compound; symmetry; system; method; result
Mo5B2P (001); I4/mcm; half a plane of P termination above 2 Mo; DFT (r2SCAN); Δz of surface P (positive away from the slab center) -0.10 Å
NiSbS (210); P2_13; 2 Sb termination above Ni; DFT (r2SCAN); Δz of surface Sb (positive away from the slab center) -0.01 Å
RbMnF4·H2O (10-1); C2/c; H termination above HO; r²SCAN+U; Δz of surface H (positive away from the slab center) -0.05 Å
Pb3P2S8 (110); P2_13; half a plane of Pb2S4 termination above S; r²SCAN+rVV10; "Δz of surface S (positive away from the slab center) 0.04 Å; Δz of surface Pb (positive away from the slab center) -0.43 Å"
Ag2HgSiSe2S2 (100); C2; half a plane of Ag termination above Se; DFT (r2SCAN); Δz of surface Ag (positive away from the slab center) -1.21 Å
La5V3O7S6; Pmmn; (011) surface, ending in S over O (out of OS), V (out of VO), half a plane of La, O (out of VO), LaOS, S (out of OS) and O; DFT (r2SCAN); Δz of surface S (positive away from the slab center) -0.04 Å
HfNbGaC (10-10); P-3m1; Ga (out of HfNbGa) termination above HfNb (out of HfNbGa) and 2 C; DFT (r2SCAN); Δz of surface Ga (positive away from the slab center) -0.31 Å
YbNi2B2C (101); I4/mmm; half a plane of Yb termination above Ni; DFT (r2SCAN); Δz of surface Yb (positive away from the slab center) -0.14 Å
NaTi5Se8; C2/m; (100) surface, ending in Se over Ti; DFT (r2SCAN); Δz of surface Se (positive away from the slab center) 0.09 Å
Ru (10-10); P6_3/mmc; Ru termination above 2 Ru; DFT (r2SCAN); Δz of surface Ru (positive away from the slab center) -0.07 Å
C8H7NdO9 (010); P-1; Nd termination above HO3; r²SCAN+rVV10; Δz of surface Nd (positive away from the slab center) -0.68 Å
Ag2GeS3 (110); Cmc2_1; GeS2 termination above Ag; DFT (r2SCAN); Δz of surface Ge (positive away from the slab center) -0.49 Å